| crystal | space group | system | method | remark | result |
|---|---|---|---|---|---|
| C₁₄H₁₂F₃NO₄ | No. 2 | - | r2SCAN+rVV10 | - | valence-band separation E_v1 − E_v2 0.13 eV |
| Ba₃Mg₃In₈ | No. 71 | - | r²SCAN | - | incompressibility 38 GPa |
| LaCuMg₂S₄ | No. 63 | - | r2SCAN+SOC | - | undoped a-axis Seebeck coefficient at 900 K -346 μV/K; b-axis Seebeck coefficient α_b (undoped, T = 900 K) -484 μV/K |
| BaSrTi₂O₆ | No. 107 | - | r²SCAN | signs depend on the cell's orientation | second-harmonic generation coefficient d33 12.4 pm/V; second-harmonic generation coefficient d31 8.61 pm/V |
| Mg₂Rh₃Sn₂ | No. 160 | - | r²SCAN | - | E_form -0.60 eV/atom |
| Y5Cu2Au | I4/mcm | - | r²SCAN | - | shortest Cu–Cu bond length 2.44 Å; d_NN(Y–Cu) 2.85 Å; d_NN(Y–Au) 3.08 Å |
| a-O₀.₆₆₆₇Si₀.₃₃₃₃ | - | Hᵢ | HSE | this method missed its lab check; a learned potential made the glass; HSE06 spreads holes too much in silica; often inside a band | standard deviation of the site distribution of vertical levels for the 0 to +1 transition, referenced to the valence band top 0.97 eV |
| C₂H₁₂N₆O₆S₂Zn | No. 43 | - | r2SCAN+rVV10 | - | pressure derivative of the band gap 138 meV/GPa; calculated band gap volume deformation potential -4.24 eV; calculated change in the smallest direct energy gap per unit volumetric strain -4.22 eV; bulk modulus −V(∂P/∂V) 30.7 GPa |